TaGa (space group Cmcm) by DFT (PBEsol) -> cell volume (Z = 4) 127.7 Å³
NdRh3B2 (space group P6/mmm) by r²SCAN+rVV10 -> cell volume 79.98 Å³, number of atoms in the cell 6
Ag3AuIn4O8 (space group R-3m) by SevenNet-l3i5+D3(BJ) (machine-learned potential) -> cell volume (hexagonal axes, 48 atoms) 724.5 Å³
BaMg4Si3 (space group P4/mmm) by DFT (PBEsol) -> cell volume 179.6 Å³, number of formula units Z 1, volume per atom 22.45 Å³